crystal, space group, method, remark, result, experiment
Sr2CaF6, Immm, the RPA on formation and cohesion (on PBEsol's orbitals), -, formation energy by the RPA -4.12 eV per atom; cohesive energy by the RPA 5.02 eV per atom, -
BaNaSb, P6̄2m, the RPA on formation and cohesion (on PBEsol's orbitals), -, formation energy by the RPA -1.02 eV per atom; cohesive energy by the RPA 2.84 eV per atom, -
RuBaH₈, I4̄m2, the RPA on formation and cohesion (on PBE's orbitals), -, formation energy by the RPA -0.22 eV per atom; cohesive energy by the RPA 2.93 eV per atom, -
osbornite (TiN), -, the RPA on formation and cohesion (on PBEsol's orbitals), from hcp Ti, formation energy by the RPA -1.73 eV per atom, "formation enthalpy -337.6 kJ/mol (osbornite, 298 K)"
SnNi₂Li, Fm3̄m, the RPA on formation and cohesion (on PBEsol's orbitals), from white Sn, formation energy by the RPA -0.30 eV per atom, -